Computed values

DFT-r2SCAN gives YAlSi (space group P-6m2) a total magnetic moment per formula unit of 0.00 μB.
HSE06+D3 gives PtMo17S36 (space group Amm2) a total magnetic moment per formula unit of 0.00 μB.
DFT-PBEsol predicts that CuCrO2 (space group Cmcm) has a total magnetic moment per formula unit of 0.00 μB.
DFT-r2SCAN predicts that BePtBr6 (space group P-1) has a total magnetic moment per formula unit of 0.00 μB.
r2SCAN+D3 predicts that A15 Cr3Ir (remark: in its own antiferromagnetic order) has a total magnetic moment per formula unit of 0.00 μB.
DFT-PBEsol predicts that Co7Ag (space group P-6m2) (remark: another spin order may be lower) has a total magnetic moment per formula unit of 11.30 μB.
DFT-PBE gives K2B3O4F(BF4)2 (space group P1) a total magnetic moment per formula unit of 0.00 μB.
DFT-r2SCAN predicts that LiYZrO4 (space group Cmc21) has a total magnetic moment per formula unit of 0.00 μB.